Simulation summary

1. CoAl3 in P4/mmm, No. 123: LDA V/N 13.4 Å^3/atom
2. BaSeS(0 1 0) in Cc, No. 9, 7.4 Å thick film: PBE calculated lowest direct bandgap 1.091 eV
3. Zr2Ir2BiSb in P3m1, No. 156: r2SCAN+D4 mass density 11.53 g/cm³, ΔE vs. competing phases 2 meV/atom
4. Ge3Sb2O9 in P6_3/m, No. 176: r2SCAN+rVV10 mass density 4.88 g/cm³, ΔE vs. competing phases 54 meV/atom, cohesive energy of the solid 4.79 eV per atom
5. Lu2OBrCl5 in Cm, No. 8: HSE06 calculated direct gap E_g^dir 3.90 eV
6. Li3LuI6 in C2/m, I vacancy: r2SCAN+rVV10, against HSE06's band edges donor ionization energy ΔE_D from the conduction band edge 0.84 eV, acceptor charge transition level referenced to the VBM 3.76 eV, depth of the defect's deepest level from the nearer band edge 0.84 eV
7. LiSbTe2 in R-3m, No. 166, temperature: 300, carriers: holes, doping: 19: AMSET in r2SCAN with spin-orbit coupling S (AMSET, p = 10¹⁹ cm⁻³, T = 300 K) 314 μV/K
8. TlBiMo2O8 in I222: r2SCAN conduction-band effective mass 1.13 m_e
9. K2Pd(CN)4 in P2_1/c, No. 14: HSE06 calculated band gap E_g 5.54 eV
10. K3CdAsTe in Pmc21: HSE06 with spin-orbit coupling bandgap calculated using HSE06 with SOC 1.13 eV, valence-band-edge spin splitting calculated with HSE06 0.000 meV, VBM Rashba splitting coefficient calculated with HSE06 0.04 eV Å, HSE06 spin-splitting energy ΔE at the CBM 0.000 meV, α_R (CBM, HSE06) 0.09 eV Å, HSE06 single-axis weight of the spin polarisation at the bottom of the conduction band 98 %
11. HfC in Fm-3m, No. 225, in the TaC lattice: PBE mean density of states in a window of roughly ±0.2 eV centred on E_F 0.133 states/eV per atom
12. Mg(OH)2·H2O in C2, No. 5: vdW-DF-cx calculated band gap E_g 3.63 eV